CuAgF6 in C2, monoclinic by SevenNet-l3i5 (machine-learned potential) -> unit-cell volume (16 atoms) 205.6 Å³, volume per atom 12.85 Å³
CdPd5As in P4/mmm, tetragonal by DFT-r2SCAN -> unit-cell volume (Z = 1) 113.5 Å³
Ni2SiO4 in Fd-3m by MACE-MPA-0 (machine-learned potential) -> unit-cell volume 539.4 Å³, number of formula units Z 8
Y5Sn3 in P63/mcm by rev-vdW-DF2 -> unit-cell volume 448.6 Å³, number of formula units Z 2
CdCl2 in R-3m by PET-MAD-S 1.6+D3(BJ) (machine-learned potential) -> unit-cell volume (hexagonal axes, Z = 3) 222.1 Å³
Zn2SrRbKSe4 in Cm, monoclinic by DFT-r2SCAN -> unit-cell volume (18 atoms) 525.5 Å³, volume per atom 29.19 Å³
YAcRb2Te3S in Pm, monoclinic by PET-MAD-S 1.6 (machine-learned potential) -> unit-cell volume (Z = 1) 301.7 Å³
Cr3Se4 in C2/m by PET-OMat-S (machine-learned potential) -> unit-cell volume 280.9 Å³, number of atoms in the cell 14
SnGa3AlAs2Se in Cm, monoclinic by DFT-PBEsol -> unit-cell volume (Z = 2) 394.3 Å³
AlCu2Ag in Pm, monoclinic by PET-OMAD-S (machine-learned potential) -> unit-cell volume (8 atoms) 109.0 Å³
ErHgSn in P63mc by DFT-r2SCAN -> unit-cell volume (Z = 2) 146.5 Å³
Th4AlGe in I422 by r2SCAN+rVV10 -> unit-cell volume (Z = 2) 332.5 Å³, volume per atom 27.71 Å³